| Crystal | Space group | Functional | Bulk modulus B_0 [GPa] |
|---|---|---|---|
| cubic iron aluminum silicide Fe₂Al₃Si | Fd3̄m | DFT (r2SCAN) | 135 |